Simulation summary

## wurtz-kesterite Ag₂CdSnS₄
r2SCAN + spin-orbit coupling results
remark: The undoped crystal's own electrons and holes change the coefficient by 10 μV/K or more up to 10¹⁸ per cm³ at 900 K, and the second set's often at heavier doping and lower temperature too. Those values hang on the gap, and on giving electrons and holes the same relaxation time. r2SCAN usually makes a gap too narrow. HSE06 gives these bands a gap of 1.59 eV
equilibrium electron-hole pair density of the undoped crystal at 600 K: 4.1e+15 cm⁻³
equilibrium electron-hole pair density of the undoped crystal at 900 K: 1.7e+17 cm⁻³